Calculations on interstitial Te in NaPrTe2 (space group Fd-3m, no. 227) (optimal growth conditions for forming the defect) with r2SCAN+rVV10 with HSE06 band edges yield a formation energy at the VBM for charge state +2 of 1.19 eV, a formation energy at the VBM for charge state +1 of 1.74 eV and a formation energy at the VBM for charge state 0 of 2.02 eV. Calculations on CsTi2As2O (space group Amm2, no. 38) with r2SCAN yield a density of 4.59 g/cm^3, an energy relative to competing phases of 55 meV per atom, a cohesive energy (E_coh) of 4.61 eV per atom and a total DOS at the Fermi energy of 0.35 per eV per atom. Calculations on Zr2Ru4PbSn (space group P4/mmm, no. 123) with r2SCAN yield a B0 of 201 GPa. With vdW-DF3-opt2, we obtain for VMo2Mn (space group F-43m, no. 216) a Voigt–Reuss–Hill shear modulus of 117.1 GPa, a Young's modulus (Voigt–Reuss–Hill average) of 304.7 GPa, an elastic stiffness coefficient c11 of 469.6 GPa, an elastic stiffness coefficient c12 of 147.6 GPa, an elastic stiffness coefficient c44 of 94.49 GPa and a Poisson's ratio (Hill) of 0.301. Calculations on Y2CoZn (space group P4/mmm) with r2SCAN yield a nearest-neighbour Y–Co distance of 2.95 angstrom and a nearest-neighbour Y–Zn distance of 3.09 angstrom. Calculations on Sr2Ir(OH)8 (space group P2_1/c, no. 14) with r2SCAN and HSE06 yield a highest infrared-active longitudinal optical mode frequency of 3761 cm-1. Calculations on a random solid solution of ZnSi0.75Ge0.25P2 (space group I-42d, no. 122) with r2SCAN yield a ΔHf of -0.38 eV per atom. Calculations on a neutral vacant Al site (site 4 of 5) in Ti3CoAl8 (space group P2/m, no. 10) (supercell size: 24 atoms, reference: pure elements) with r2SCAN yield a defect formation enthalpy ΔHf of 2.67 eV. Calculations on Rb3U2NpO9 (space group P-3m1, no. 164) with r2SCAN yield an energy above hull (E_hull) of 19 meV per atom, a cohesive energy (E_coh) of 5.98 eV per atom, a density of 7.60 g/cm^3 and a formation energy per atom including spin-orbit coupling of -3.133 eV per atom. With r2SCAN+rVV10, we obtain for hexagonal Re(10-10) on top of orthorhombic Al4CO4(010) (remark: this method failed a lab check: work of separation) a work per unit area to separate the interface into two free surfaces of 1.89 J/m2. Calculations on wurtzite gallium monoarsenide (space group P6_3mc, no. 186) with r2SCAN yield a mean energy of the filled arsenic 4p states measured from the valence band edge of -3.15 eV. With r2SCAN+rVV10, we obtain for In2HfBr6 (space group R-3) an abs(CQ) for Hf of 200 MHz, a highest nuclear quadrupole resonance frequency of hafnium of 42.8 MHz, a Br-site Vzz of 9.38 ×10²¹ V/m², a Br-site field-gradient asymmetry parameter of 0.11, an abs(CQ) for Br of 70.0 MHz and a highest nuclear quadrupole resonance frequency of bromine of 35.1 MHz.